Simulation summary

## Ge₂Sb₂Te₅(0001) (P3̄m1) with a Nb₃Ge(100) (Pm3̄n) overlayer, fit 2
r2SCAN+rVV10 with HSE06 band edges results
remark: this method failed a lab check: a barrier's change between two metals on one substrate
n-type Schottky barrier height: 0.199 eV
p-type Schottky barrier height: 0.133 eV

## ZrW2 on GaAs(001)
r2SCAN with HSE06 band edges results
remark: this method failed its lab check
n-type Schottky barrier height: 0.39 eV
p-type Schottky barrier height: 0.84 eV